* La3Zn3Ge2 (space group Cmcm): r²SCAN N_5d(E_F) of La in states/(eV·La atom) 1.09, N_4f(E_F) of La in states/(eV·La atom) 0.064, N_3d(E_F) of Zn in states/(eV·Zn atom) 0.011, N_4s(E_F) of Ge in states/(eV·Ge atom) 0.013, N_4p(E_F) of Ge in states/(eV·Ge atom) 0.15
* monoclinic YIrO4 (space group P21/c): HSE06 hole effective mass along the heaviest direction 7.0 mₑ, m*_DOS,h 6.7 mₑ, N_v at room temperature 4.4e+20 cm⁻³
* tetragonal La2MgIr5B2 (space group P4/mbm): r²SCAN electric field gradient V_zz at La 31.9 ×10²¹ V/m², EFG asymmetry parameter η at the La site 0.12, abs(C_Q) for La 159 MHz, frequency of the uppermost La NQR line 34.0 MHz, electric field gradient V_zz at Mg 0.54 ×10²¹ V/m², EFG asymmetry parameter η at the Mg site 0.00
* monoclinic C6H5N3O (space group P21/c): r2SCAN+rVV10 ⟨q_Bader⟩(C) 0.65 e, ⟨q_Bader⟩(H) 0.29 e, ⟨q_Bader⟩(O) -1.26 e, ⟨q_Bader⟩(N) -1.35 e
* orthorhombic ScTaN2O (space group Pmc21): PBEsol total (electronic + ionic) dielectric constant 33.4
* monoclinic CrTa2S6 (space group C2/m): r2SCAN+rVV10 cell volume per atom 19.7 Å3/atom
* tetragonal RbKMgH4 (space group I4mm), pressurized to 20 GPa: r²SCAN total (electronic + ionic) dielectric constant 5.6
* monoclinic Ba3Au2Sn2 (space group C2/m): r²SCAN stiffness matrix element C44 23.1 GPa, stiffness matrix element C55 18.8 GPa, stiffness matrix element C66 8.8 GPa, stiffness matrix element C15 3.0 GPa, stiffness matrix element C25 5.1 GPa, stiffness matrix element C35 5.0 GPa
* SrCoGe2 (space group Cmcm): r²SCAN cell volume per atom 19.4 Å3/atom
* monoclinic CsRe3Se4Br2 (space group P21/c): r2SCAN+rVV10 shortest Re–Se bond length 2.51 angstrom, shortest Re–Br bond length 2.56 angstrom, shortest Cs–Se bond length 3.62 angstrom
* orthorhombic LaNi5P3 (space group Cmcm): r²SCAN (remark: metallic, and in good metals electrons carry most of the heat) bulk/shear modulus ratio 2.23, v_l 6.19 km s⁻¹, shear sound velocity 3.28 km s⁻¹, average sound velocity 3.67 km s⁻¹, Debye temperature θ_D 460 K, κ_ph,min 1.3 W/(m K)
* monoclinic Ag3MnBr8 (space group C2/m): r2SCAN+U+rVV10 net magnetisation M of the isolated layer 4 μB per formula unit, layer thickness z_max − z_min from atomic coordinates 3.19 angstrom, layer strain upon isolation from the bulk -0.3 %, repeat distance per layer in the bulk 6.03 angstrom, nearest atom-pair distance across the interlayer gap 3.47 angstrom
* BaAl (space group R-3m), Tl substituting for Al, 1 in 14: PET-OMAD-S (machine-learned potential) substitution energy -0.14 eV
* trigonal Ba3SrFe2O9 (space group P-3m1): r2SCAN+U (remark: has imaginary modes) min. phonon freq. (imag. as negative) -163 cm^-1, highest phonon frequency ω_max 687 cm^-1
* monoclinic Cs2Li2NpTe4 (space group C2/m): r2SCAN+rVV10 electric field gradient V_zz at Cs -4.50 ×10²¹ V/m², EFG asymmetry parameter η at the Cs site 0.06, abs(C_Q) for Cs 0.373 MHz, frequency of the uppermost Cs NQR line 0.080 MHz, electric field gradient V_zz at Li -0.032 ×10²¹ V/m², EFG asymmetry parameter η at the Li site 0.63
* trigonal Ba2Cu2BiAs (space group P-3m1), 2:2 superlattice: PBEsol ΔH_f -0.63 eV per atom
* trigonal ordered K0.5Li0.5FeBr4 (space group P-3): r2SCAN+U+rVV10 cell volume per atom 29.7 Å3/atom
* monoclinic Mg(HSeO3)2 (space group P21/c): HSE06 calculated energy gap 5.95 eV
* MgNiPt2O6 (space group Cmmm): r2SCAN+U Bader volume averaged over Mg sites 4.9 Å3, Bader volume averaged over Ni sites 10.9 Å3, Bader volume averaged over Pt sites 12.8 Å3, Bader volume averaged over O sites 10.7 Å3
* trigonal Au7In3 (space group P-3c1): r²SCAN average interband dielectric loss factor ε″ over the 800–2500 nm band 49
* YSc2GaC (space group P4/mmm): PBEsol (remark: without LO-TO splitting) maximum zone-center phonon frequency (no LO-TO splitting) 461 cm^-1
* tetragonal Ra2Ba2O(O2)3(001) (space group P4/nmm): band alignment in G0W0 (on r2SCAN's bands) (remark: from the mean of two faces 0.5 eV apart) surface G₀W₀ ionization energy (IE) of the lowest-energy facet 4.74 eV, surface EA (G0W0) 0.93 eV
* tetragonal La2MnZnN (space group P4/mmm): r2SCAN+SOC MAE/V -0.36 MJ/m³, magnetocrystalline anisotropy (MCA) -0.24 meV per magnetic atom
* Sr2UO4 (space group Pbam): r2SCAN+U energy above the convex hull 0.0 meV/atom, ρ 6.88 g/cc